Crystal; Space group; Functional; Total spin moment [μB/formula unit]
silver manganese indium sulfide (Ag₂Mn₂InS₆); No. 12; DFT-r2SCAN; 7.00